* Sr4Ir4CdInSi2 [I4mm]: PET-OMat-S (machine-learned potential) frequency of the lowest Γ-point optical mode (negative values denote imaginary frequencies) 46.86 cm^-1
* MgScTiCSn [Pmmm]: r²SCAN frequency of the lowest Γ-point optical mode (negative values denote imaginary frequencies) 125.7 cm^-1
* ScGe2GaSeS4 [Cm]: MACE-MPA-0 (machine-learned potential) frequency of the lowest Γ-point optical mode (negative values denote imaginary frequencies) -111.2 cm^-1
* La5YO9 [P3m1]: PET-OMAD-S+D3(BJ) (machine-learned potential) (remark: doubtful: it relaxed to a cell whose proportions differ from the given one's by over 8%) frequency of the lowest Γ-point optical mode (negative values denote imaginary frequencies) 62.58 cm^-1
* scheelite-type LuVO4 [I41/a], +1% biaxial strain in the (110) plane, other dimensions held: r²SCAN frequency of the lowest Γ-point optical mode (negative values denote imaginary frequencies) 107.4 cm^-1, average ε_∞ 4.787, long-wavelength refractive index n_∞ averaged over polarisation directions 2.188
* Al3P2As [P-4m2], under 2 GPa: r²SCAN frequency of the lowest Γ-point optical mode (negative values denote imaginary frequencies) 81.79 cm^-1, direction-averaged lattice contribution to the thermal conductivity at room temperature 50.17 W m⁻¹ K⁻¹, basal-plane (⊥ c) lattice thermal conductivity at room temperature 59.31 W m⁻¹ K⁻¹, lattice thermal conductivity parallel to c (300 K) 31.90 W m⁻¹ K⁻¹, direction-averaged lattice contribution to the thermal conductivity at room temperature with every element isotopically pure 50.17 W m⁻¹ K⁻¹
* NaLiTa2S4 [P-3m1]: optB88-vdW frequency of the lowest Γ-point optical mode (negative values denote imaginary frequencies) 46.77 cm^-1
* InAlGa2P4 [Amm2], same cell size and shape as InAlGa2As4: GGA-PBEsol frequency of the lowest Γ-point optical mode (negative values denote imaginary frequencies) 70.60 cm^-1